DFT results

Within HISS, Cd₃SnS₄ [P4/mmm, No. 123] is found to have an electronic density of states near the Fermi level (within about 0.4 eV) of 0.046 states/eV per atom.

HfTiSeTe₃ [Pm, No. 6] was studied in r2SCAN+D3(BJ), where its electronic density of states near the Fermi level (within about 0.4 eV) equals 0.356 states/eV per atom.

A neutral Ru-on-Cr antisite in CrRu2Co [P4/mmm] (32-atom cell) was studied in r2SCAN+rVV10 (remark: doubtful), where its electronic density of states near the Fermi level (within about 0.4 eV) equals 0.955 states/eV per atom, its spin polarization near the Fermi level equals -22.98 %, its total spin moment per cell equals 1.939 μ_B and its largest local spin magnetic moment μ_spin equals 2.646 μ_B.

A neutral Hf vacancy (next to 3 C and 3 N) in HfZrCN [P3m1] (32-atom cell) was studied in optB88-vdW, where its electronic density of states near the Fermi level (within about 0.4 eV) equals 0.320 states/eV per atom.

VO₂ [Cmcm, No. 63] (+1.5% biaxial strain in the (001) plane) was studied in DFT (r2SCAN) (remark: doubtful: the cells may be in different spin or electronic states, so their differences needn't come from the stated change), where its electronic density of states near the Fermi level (within about 0.4 eV) equals 0.239 states/eV per atom, its energy relative to the unstrained structure equals -0.097 meV atom⁻¹ and its avg. in-plane stress (+ = tension) equals 2.979 GPa.

TaNbMo₁₂ [R-3, No. 148] (+1.5% biaxial strain in the (0001) plane) was studied in r2SCAN+SOC, where its electronic density of states near the Fermi level (within about 0.4 eV) equals 0.520 states/eV per atom.

Within BLYP, Ni replacing Co in CoS [P-3m1, No. 164] (1 in 18) is found to have an electronic density of states near the Fermi level (within about 0.4 eV) of 0.779 states/eV per atom.

Ni4LiCu [P2/m] was studied in mBEEF, where its electronic density of states near the Fermi level (within about 0.4 eV) equals 0.623 states/eV per atom, its spin polarization near the Fermi level equals -51.90 % and its largest local spin magnetic moment μ_spin equals 0.734 μ_B.